crystal, symmetry, case, functional, result
InFeTa2O8, Cm, -, PBEsol, formation enthalpy -2.28 eV/atom
K3Mg2ZnF9, P-3m1, -, r2SCAN, Bader volume averaged over K sites 17.1 Å3; Bader volume averaged over Mg sites 4.4 Å3; Bader volume averaged over Zn sites 8.3 Å3; Bader volume averaged over F sites 13.8 Å3
Sr4YMg5, P4/mmm, -, r2SCAN, Sr 4d contribution to N(EF) in states per eV per Sr atom 0.99; Y 4d contribution to N(EF) in states per eV per Y atom 1.27
Ba2NiAs2, Cmcm, -, r2SCAN, formation enthalpy -0.90 eV/atom
Ag2GaAlTe4, I-4, Te vacancy, r²SCAN+rVV10 with HSE06 band edges, unpaired electron count at charge +2 0.00; unpaired electron count at charge 0 0.00; unpaired electron count at charge -1 1; unpaired electron count at charge -2 0.00
SnP2S6, R3, electrons, HSE06 + spin-orbit coupling, peak τ-scaled power factor σS²/τ at 300 K under the constraint abs(S) ≥ 100 μV K⁻¹ 12 ×10¹⁰ W/(m K² s)
La2CoGa, Cmcm, -, r2SCAN, spectral extent of optical hyperbolicity 0.00 eV; average interband ε₂ between 800 and 2500 nm 50
Ba3SiO, P63cm, -, HSE06, average volume per atom 30.8 Å3/atom
AgMnPdO4, Imma, -, r²SCAN+U, root-mean-square displacement of silver atoms along a at 298 K 0.121 Å; rms displacement of Ag along the b axis at 298 K 0.101 Å; rms thermal displacement of Ag atoms parallel to c at 298 K 0.096 Å; root-mean-square displacement of manganese atoms along a at 298 K 0.080 Å; rms displacement of Mn along the b axis at 298 K 0.076 Å; rms thermal displacement of Mn atoms parallel to c at 298 K 0.081 Å
BaSbAs2, C2/m, "Pb at the Sb position, 1 out of 8", LDA, "near-Fermi-level density of states (DOS, window half-width ≈ 0.4 eV) 0.173 states/eV per atom"
ScAu5, C2/m, -, r2SCAN, volume-normalized absorption cross section of a small nanosphere in water (400–700 nm) 17 μm²/μm³; volume-normalized absorption cross section of a small nanosphere in water (700–1350 nm) 5.3 μm²/μm³
Mg6IrPt2, P-3m1, -, r2SCAN, unscreened Drude plasma energy 5.08 eV; smallest principal Drude plasma energy ħω_p 4.87 eV; energy of the lowest plasmon mode 13.74 eV; negative of the ratio of the real to the imaginary part of the permittivity at 633 nm 0.48; percentage of solar radiation absorbed by an opaque slab 33 %; luminous transmittance T_lum for a 10 nm thin film 27 %
CaZn2Sn2, P4/nmm, -, r2SCAN, free-carrier plasma frequency 4.75 eV; root-mean-square Fermi velocity 10.1 ×10⁵ m/s; resistivity–mean free path product (ρλ) 24.1 ×10⁻¹⁶ Ω m²; plasma frequency along the direction where it is lowest 1.58 eV; maximum plasma frequency 5.70 eV; product of bulk resistivity and mean free path (ρ0λ) along the optimal axis 17.0 ×10⁻¹⁶ Ω m²
Pt10InSn, C2/m, -, PBEsol, average volume per atom 15.7 Å3/atom
spinel ZnIn2S4, -, "Ni at the Zn position, Δμ at the growth limit of lowest defect ΔHf", r²SCAN with HSE06 band edges, defect formation energy at mid-gap 0.44 eV
TiV4AlC2, P-6m2, -, PBEsol, softest optical mode frequency at q = 0 (negative if unstable) -108.1 cm^-1